Simulation summary

monoclinic Mg₂SiGeN₄ in #7 by PBE+D3 => unit cell volume 183.6 Å³, number of formula units Z 2
monoclinic LuH₂O₂Cl in #11 by r2SCAN => cell volume (12 atoms) 137.8 Å³
tetragonal Sr₂ZrSnO₆ in #127 by SevenNet-l3i5 (machine-learned potential) => cell volume (Z = 2) 281.7 Å³, volume per atom 14.09 Å³
Rb2AgFeBr6 in Fm-3m by r2SCAN+U+rVV10 => unit cell volume (Z = 4) 1200 Å³, volume per atom 30.01 Å³
NaCl-type thulium antimonide by r2SCAN+D4 => cell volume V (8 atoms) 236.8 Å³
YScSeS in P3m1 by PBE => volume of the unit cell 84.80 Å³, number of atoms in the cell 4, volume per atom 21.20 Å³
triclinic HgGaAlSe₃Te in #1 by SevenNet-l3i5 (machine-learned potential) => volume of the unit cell (Z = 1) 202.1 Å³, volume per atom 28.87 Å³
monoclinic SnGe₃S₂Se₂ in #6 by rev-vdW-DF2 => cell volume V 185.5 Å³, number of formula units Z 1
monoclinic YScAl₂N₄ in #12 by PBEsol => unit cell volume 169.1 Å³, number of atoms in the cell 16
YSc2Ga2N5 in R-3m by PBEsol => unit cell volume (hexagonal axes) 331.4 Å³, number of atoms in the cell 30
tetragonal Ba₅Ge₂Bi in #140 by r2SCAN => conventional cell volume 1286 Å³, number of formula units Z 4, volume per atom 40.19 Å³
tetragonal Hf₄CoMg in #123 by r2SCAN => volume of the unit cell 120.5 Å³, number of formula units Z 1, volume per atom 20.08 Å³
orthorhombic Mg₅V₃O₈ in #38 by r2SCAN+U => conventional cell volume 307.5 Å³, number of atoms in the cell 32
tetragonal Hf₉InAl₂ in #123 by r2SCAN => unit cell volume 247.3 Å³, number of atoms in the cell 12
hexagonal TiPdSi in #189 by MACE-MPA-0 (machine-learned potential) => conventional cell volume (Z = 3) 133.7 Å³, volume per atom 14.85 Å³
half-Heusler ScPdSb by optB88-vdW => volume of the conventional unit cell (Z = 4) 262.4 Å³
monoclinic CuSc₅Hf₂Ta₈O₃₂ in #3 by HSE06 => volume of the conventional unit cell (Z = 1) 563.0 Å³
AgBGeO4 in I-4 by TPSS => cell volume 165.5 Å³, number of atoms in the cell 14, volume per atom 11.82 Å³
KSbO3 in R-3 by r2SCAN => cell volume V (hexagonal axes, Z = 6) 461.7 Å³
rhombohedral ZnMn₃O₇ in #148 by r2SCAN+U => cell volume V (hexagonal axes, Z = 6) 705.5 Å³
orthorhombic zinc indium selenide in #38 by optB86b-vdW => unit-cell volume (14 atoms) 383.0 Å³, volume per atom 27.36 Å³
InAl2Sb3 in P3m1 by BLYP+D3 => cell volume V 196.2 Å³, number of atoms in the cell 6
cotunnite-type calcium hydride by PBE => unit cell volume 142.5 Å³, number of formula units Z 4, volume per atom 11.87 Å³
rhombohedral Sn₄SiGe₃ in #160 by HSEsol => unit-cell volume (hexagonal axes) 663.3 Å³, number of formula units Z 3
Zr2Sn2S7Se in Pm by r2SCAN+D3(BJ) => conventional cell volume 282.5 Å³, number of formula units Z 1, volume per atom 23.54 Å³
La2CF in R-3m by PET-MAD-S 1.6 (machine-learned potential) => unit cell volume (hexagonal axes, 12 atoms) 237.4 Å³, volume per atom 19.78 Å³
tetragonal La₂AcIn in #123 by r2SCAN+rVV10 => cell volume V 135.0 Å³, number of formula units Z 1
tetragonal V₂RuAg in #139 by r2SCAN => unit-cell volume (8 atoms) 114.5 Å³
trigonal Ca₇Fe₂O₉ in #164 by r2SCAN+U => unit cell volume (Z = 2) 462.2 Å³
CoTi2Cu2 in P-3m1 by r2SCAN (remark: doubtful) => unit cell volume 68.38 Å³, number of atoms in the cell 5
tetragonal Zn₂SeS in #115 by PBEsol => unit-cell volume (4 atoms) 83.11 Å³
rhombohedral LiMnVO₅ in #146 by r2SCAN+U => unit cell volume (hexagonal axes, 48 atoms) 564.5 Å³